Computed values

- CuGaSeS [I212121]: r2SCAN meta-GGA cell volume V 322.2 Å³, number of atoms in the cell 16, volume per atom 20.14 Å³
- ZrVSi [#129]: r2SCAN meta-GGA cell volume V 97.86 Å³, number of atoms in the cell 6
- CdHgS2 [P3m1]: rev-vdW-DF2 cell volume V 105.5 Å³, number of atoms in the cell 4
- CsPbScSe$_{3}$ [#63]: r²SCAN+rVV10 cell volume V 829.9 Å³, number of formula units Z 4